DFT results

| crystal | theory | remark | result |
|---|---|---|---|
| interface between MgIr2 and GaSb(001) | r2SCAN with HSE06 band edges | this method failed its lab check | electron barrier 0.41 eV; hole barrier 0.13 eV |
| film of V(110) on MgF2(110) | r2SCAN+rVV10 with HSE06 band edges | - | electron barrier 2.57 eV |
| orthorhombic InSbS3(001) covered by orthorhombic Ga(100) | r2SCAN+rVV10 with HSE06 band edges | this method failed a lab check: a barrier's change between two metals on one substrate | electron barrier 0.0221 eV; hole barrier 2.13 eV |
| monoclinic La2SiO5(10-1) covered by orthorhombic LaRh(010) | r2SCAN+rVV10 with HSE06 band edges | this method failed a lab check: a barrier's change between two metals on one substrate | electron barrier 1.68 eV; hole barrier 4.56 eV |